Computed values

TiFeCoIn (F-43m) was studied in PET-OMAD-S (machine-learned potential), where its min. optical phonon freq. at Γ (imag. as negative) equals 227.1 1/cm, its orientation-averaged linear thermal expansion coefficient α_L(300 K) equals 9.351 10⁻⁶/K, its mode-averaged Grüneisen parameter at T = 300 K equals 1.802, its isobaric heat capacity at 300 K equals 93.00 J/(mol K) and its entropy at 298.15 K equals 110.20 J/(mol K). fluorite-type PtSn2 (Fm-3m, No. 225) was studied in PET-OMAD-S (machine-learned potential), where its orientation-averaged linear thermal expansion coefficient α_L(300 K) equals 12.69 10⁻⁶/K, its mode-averaged Grüneisen parameter at T = 300 K equals 1.952, its isobaric heat capacity at 300 K equals 74.61 J/(mol K) and its entropy at 298.15 K equals 132.54 J/(mol K). AuAs (P4_2/mmc, No. 131) was studied in r2SCAN meta-GGA, where its energy above the hull (EAH) equals 8 meV atom⁻¹, its cohesive energy E_c equals 3.18 eV/atom, its DOS at the Fermi level equals 0.17 per eV per atom, its γ_band equals 0.78 mJ/(mol K²), its calculated density equals 9.31 g/cm^3 and its formation energy E_f calculated with spin–orbit coupling (SOC) equals -0.047 eV/atom. TaMo2Cr (F-43m) was studied in r2SCAN meta-GGA, where its energy above the hull (EAH) equals 169 meV atom⁻¹, its cohesive energy E_c equals 5.64 eV/atom, its DOS at the Fermi level equals 0.59 per eV per atom, its γ_band equals 5.60 mJ/(mol K²) and its calculated density equals 11.65 g/cm^3. W2V2CN3 (Cmmm) (on the lattice of Ti2V2CN3) was studied in PBEsol+DMFT, where its linear specific heat coefficient γ equals 18.536 mJ/(mol K²). Within r2SCAN+rVV10, Ba2Au5Sb3 (Ibam, No. 72) is found to have an energy above the hull (EAH) of 30 meV atom⁻¹, a cohesive energy E_c of 3.81 eV/atom, a DOS at the Fermi level of 0.34 per eV per atom, a γ_band of 7.9 mJ/(mol K²), a calculated density of 10.56 g/cm^3 and a formation energy E_f calculated with spin–orbit coupling (SOC) of -0.620 eV/atom. Ag2HgGeSe3S (P1, No. 1) was studied in r2SCAN+rVV10, harmonic, where its first phonon band gap edge ratio from r2SCAN (upper/lower, 1 when there is no gap) equals 1.07, its zero-point energy (ZPE) calculated with r2SCAN equals 25.4 meV atom⁻¹ and its vib. entropy (298 K, r2SCAN) equals 345.6 J/(mol K). Within r2SCAN meta-GGA, AuSn with Pd on 2 of 10 Au sites and Zn on 5 of 10 Sn sites is found to have a volume change relative to the constituent elements of 3.22 %, a formation enthalpy of -0.238 eV/atom and a reaction energy for formation from competing phases of 0.045 eV/atom. Within r2SCAN+U, Ni3O4 (Cmmm) is found to have a heat capacity at constant volume (50 K) of 9.1 J/(mol K), a heat capacity at constant volume (100 K) of 38.5 J/(mol K), a heat capacity at constant volume (200 K) of 94.5 J/(mol K), a heat capacity at constant volume (298 K) of 127.4 J/(mol K), a heat capacity at constant volume (600 K) of 160.3 J/(mol K) and a heat capacity at constant volume (1000 K) of 169.4 J/(mol K). La3Co4 (Immm) was studied in r2SCAN meta-GGA, where its energy above the hull (EAH) equals 91 meV atom⁻¹, its cohesive energy E_c equals 4.36 eV/atom, its DOS at the Fermi level equals 0.31 per eV per atom, its γ_band equals 5.11 mJ/(mol K²) and its calculated density equals 7.06 g/cm^3. Sc10Ge4N3 (I4/mmm, No. 139) was studied in r2SCAN meta-GGA, where its energy above the hull (EAH) equals 90 meV atom⁻¹, its cohesive energy E_c equals 5.39 eV/atom, its DOS at the Fermi level equals 0.61 per eV per atom, its γ_band equals 24.3 mJ/(mol K²) and its calculated density equals 4.44 g/cm^3. Al(OH)2Cl·2H2O (C2/c, No. 15) was studied in r2SCAN+rVV10, where its heat capacity at constant volume (50 K) equals 25 J/(mol K), its heat capacity at constant volume (100 K) equals 60 J/(mol K), its heat capacity at constant volume (200 K) equals 120 J/(mol K), its heat capacity at constant volume (298 K) equals 160 J/(mol K), its heat capacity at constant volume (600 K) equals 214 J/(mol K) and its heat capacity at constant volume (1000 K) equals 241 J/(mol K). Within a learned potential, quasi-harmonic to first order, at constant pressure, on a structure that the potential relaxed and DFT didn't, marcasite-type OsSb2 is found to have a heat capacity at constant pressure at 300 K by a learned potential of 71.7 J/(mol K). Within r2SCAN+U+rVV10, CsTi2Cl7 (P2_1/m, No. 11) is found to have a vibrational entropy at 50 K of 54 J/(mol K), a vibrational entropy at 100 K of 136 J/(mol K), a vibrational entropy at 200 K of 265 J/(mol K), a vibrational entropy at 298 K of 354 J/(mol K), a vibrational entropy at 600 K of 521 J/(mol K) and a vibrational entropy at 1000 K of 647 J/(mol K). Within r2SCAN meta-GGA, Ni3Zn2Sn2 (R3m) is found to have an energy above the hull (EAH) of 30 meV atom⁻¹, a cohesive energy E_c of 3.53 eV/atom, a DOS at the Fermi level of 0.47 per eV per atom, a γ_band of 7.70 mJ/(mol K²), a calculated density of 8.70 g/cm^3 and a formation energy E_f calculated with spin–orbit coupling (SOC) of -0.186 eV/atom. Within r2SCAN+rVV10, amorphous As45Se38S17 (remark: a learned potential made the glass) is found to have a vibrational entropy at 300 K of 4.73 k_B per atom and a zero-point energy (ZPE) of 29.5 meV atom⁻¹.